When an Al_Si center in monoclinic Ti₂La₂SiO₉ [C2/m] is calculated with r2SCAN with HSE06 band edges, the zero phonon line (electron capture at charge 0) is 3.31 eV, the relaxation energy (electron capture at charge 0) is 1.40 eV, the mean phonon energy (electron capture at charge 0) is 60 meV, the lower bound on the Huang Rhys factor (electron capture at charge 0) is 23.5, the classical barrier to nonradiative capture (electron capture at charge 0) is 0.65 eV and the emission peak if radiative (electron capture at charge 0) is 1.91 eV.

We ran HSE06 on hexagonal BaNaAs [P6̄2m] and found that its theoretical least direct gap is 1.39 eV and its theoretical band gap with spin-orbit coupling is 1.37 eV.

We ran PBEsol on cubic NbAlBa₂O₆ [Fm3̄m] ([111] axis strained uniaxially by -2.4%) (remark: without LO-TO splitting) and found that its highest zone-center phonon frequency is 774 cm⁻¹.

When cubic Cu₃PO₄ [P4̄3m] is calculated with HSE06 (remark: doubtful: it includes the strain energy of another functional's geometry), the formation energy is -1.2 eV per atom.

When tetragonal CuNa₅O₄ [P4/nmm] is calculated with r2SCAN, the hole mass (in the ab plane) is 2.0 m_e and the hole mass (along c) is 7.5 m_e.

When monoclinic DyRbP₂O₇ [P2₁/c] is calculated with r2SCAN, the density is 3.94 g/cm³ and the energy above competing phases is 6 meV/atom.

When tetragonal ScGeO [P4/nmm] is calculated with r2SCAN, the quadrupole coupling size (Ge) is 50.7 MHz, the highest NQR line (Ge) is 8.46 MHz, the field gradient Vzz (O) is 0.63 ×10²¹ V/m², the field gradient's asymmetry (O) is 0.00, the quadrupole coupling size (O) is 0.389 MHz and the highest NQR line (O) is 0.117 MHz.

When tetragonal SnGeVO₆ [P4₂nm] is calculated with r2SCAN+U, the net magnetic moment is 0.0 μB per atom.

When orthorhombic GaAuAg₂ [Pnma] is calculated with r2SCAN, the plasma frequency is 5.74 eV, the rms Fermi velocity is 9.75 ×10⁵ m/s, the resistivity times mean free path is 15.4 ×10⁻¹⁶ Ω m², the lowest plasma frequency is 5.34 eV, the highest plasma frequency is 6.12 eV and the resistivity times mean free path along best axis is 13.1 ×10⁻¹⁶ Ω m².

When triclinic Mg₃Si₄O₁₂H₂ [P1̄] is calculated with r2SCAN+rVV10, the electron mass (at 14° from b) is 0.47 m_e, the electron mass (at 15° from the normal to the bc plane) is 0.48 m_e and the electron mass (at 3° from the normal to the ab plane) is 0.54 m_e.

When trigonal VTiCAs [P3̄m1] is calculated with r2SCAN, the colour CIELAB (L*) is 76, the colour CIELAB (a*) is 3, the colour CIELAB (b*) is 9 and the colour CIELAB (C*) is 9.

We ran r2SCAN+rVV10 on triclinic Cd(C₂H₆OS)₂(SCN)₂ [P1̄] and found that its mean Bader charge (N) is -1.40 e, its mean Bader charge (H) is 0.09 e, its mean Bader charge (Cd) is 1.32 e, its mean Bader charge (C) is 0.04 e, its mean Bader charge (O) is -1.33 e and its mean Bader charge (S) is 0.71 e.